First-principles data

Task: estimate the r2SCAN result for Nd2Ir2O7 pyrochlore.
Answer: density 9.28 g/cm³ and hydrostatic bulk modulus 208 GPa

Task: estimate the r2SCAN result for HfCoPdAl [F-43m].
Answer: volume 15 Å³ per atom